{"compound": "Cs3NaNp3S8", "space_group": "R-3m", "method": "r²SCAN+rVV10 shifted to the HSE06 gap", "refractive index perpendicular to the c axis at 589 nm": 2.45, "n (E ∥ c, λ = 589 nm)": 2.19}
{"compound": "IrSnGaS2", "space_group": "Cm, No. 8", "method": "r²SCAN shifted to the HSE06 gap", "refractive index approximately perpendicular to (001) at a wavelength of 589 nm": 3.65, "refractive index at 589 nm for light polarized at 5° to a": 3.87, "real part of the refractive index for E ∥ b at 589 nm": 3.96}